First-principles data

crystal, space group, theory, remark, result
rhombohedral RhLiSSe, "R3m, no. 160", PET-MAD-S 1.6 (machine-learned potential), -, "cell volume (hexagonal axes, Z = 3) 212.5 Å³"
trigonal AlAg₂Y₃, "P3̄m1, no. 164", DFT (PBEsol), -, cell volume 138.3 Å³; number of formula units Z 1; volume per atom 23.05 Å³
Cd2MgHg2ZnS6, Cm, r2SCAN meta-GGA, -, cell volume (24 atoms) 577.8 Å³
Ga2Al2PAs3, P3m1, LC-ωPBE, -, cell volume (8 atoms) 170.6 Å³; volume per atom 21.32 Å³
Zr4GaSn3Po4, P-42m, r2SCAN meta-GGA, -, cell volume (12 atoms) 301.8 Å³
cubic AlNiRuTa, "F4̄3m, no. 216", rMS-RPBEl, -, cell volume (16 atoms) 224.5 Å³; volume per atom 14.03 Å³
monoclinic RhMnO₄, "P2₁, no. 4", rVV10, -, cell volume 136.4 Å³; number of formula units Z 2; volume per atom 11.36 Å³
CeNiC2, Amm2, r2SCANh, -, cell volume (8 atoms) 107.4 Å³
cubic CuS, "F4̄3m, no. 216", GAM, -, cell volume 148.0 Å³; number of atoms in the cell 8
trigonal Zn₂SSe, "P3m1, no. 156", PBEsol+U, -, cell volume 81.29 Å³; number of formula units Z 1
monoclinic GaAl₂In₃N₆, "Cm, no. 8", PBEsol+D3, -, cell volume 313.0 Å³; number of atoms in the cell 24
rhombohedral Hg₃MgS₂Te₂, "R3m, no. 160", PBEsol+D3(BJ), -, cell volume (hexagonal axes) 684.8 Å³; number of atoms in the cell 24
orthorhombic Al₂GaInN₄, "Amm2, no. 38", PET-OMAD-S (machine-learned potential), -, cell volume (16 atoms) 190.3 Å³
monoclinic Nb₃Ca₂Ge₄, "P2₁/c, no. 14", r2SCAN meta-GGA, -, cell volume (Z = 2) 345.2 Å³; volume per atom 19.18 Å³
W2Mo9, C2/m, EAM (force field), -, cell volume 345.9 Å³; number of formula units Z 2
Hf2VTiN4, I4/mmm, DFT (PBEsol), not the ground state, cell volume 165.7 Å³; number of atoms in the cell 16
tetragonal Ba₆GeSnO₂, "P4/mmm, no. 123", DFT-LDA, -, cell volume 302.6 Å³; number of formula units Z 1
orthorhombic OsSrNa₂O₅, "Immm, no. 71", r2SCAN meta-GGA, -, cell volume (Z = 2) 237.6 Å³
tetragonal GaFe₈N₄, "I4/m, no. 87", MACE-MPA-0 (machine-learned potential), -, cell volume 249.2 Å³; number of formula units Z 2; volume per atom 9.586 Å³
tetragonal Cd₄SrGe₃, "P4/mmm, no. 123", DFT (PBEsol), -, cell volume 184.6 Å³; number of formula units Z 1
rhombohedral MoLu₆O₁₂, -, DFT (PBEsol), -, "cell volume (hexagonal axes, Z = 3) 718.8 Å³"
orthorhombic Cu₃V, "Pmmn, no. 59", PET-OMat-S (machine-learned potential), -, cell volume 97.95 Å³; number of formula units Z 2
hexagonal YSi₂, "P6/mmm, no. 191", DFT (PBEsol), -, cell volume 55.82 Å³; number of formula units Z 1
Li3AlH6, R-3, r2SCAN meta-GGA, -, cell volume (hexagonal axes) 519.6 Å³; number of atoms in the cell 60; volume per atom 8.660 Å³
rhombohedral TiHfN₂, "R3m, no. 160", PET-MAD-S 1.6 (machine-learned potential), -, cell volume (hexagonal axes) 159.7 Å³; number of atoms in the cell 12
trigonal Fe₂Si, "P3̄m1, no. 164", DFT-LDA, -, cell volume 60.64 Å³; number of atoms in the cell 6
orthorhombic SnTiBa₂O₆, "Pmm2, no. 25", PET-OMAD-S (machine-learned potential), -, cell volume (10 atoms) 134.2 Å³
tetragonal InY₃O₄Br₂, "P4/mmm, no. 123", r2SCAN meta-GGA, -, cell volume (10 atoms) 199.2 Å³
orthorhombic Th₃B₂N₃, "Cmmm, no. 65", r2SCAN meta-GGA, -, cell volume (Z = 2) 232.0 Å³; volume per atom 14.50 Å³
orthorhombic EuI₂, "Pbca, no. 61", r2SCAN meta-GGA, -, cell volume (Z = 8) 990.3 Å³
rhombohedral Bi₂Pd₄MgLi₃, "R3m, no. 160", r2SCAN meta-GGA, -, cell volume (hexagonal axes) 516.0 Å³; number of atoms in the cell 30
cubic GaFe, "Pm3̄m, no. 221", DFT (PBEsol), -, cell volume (Z = 1) 23.26 Å³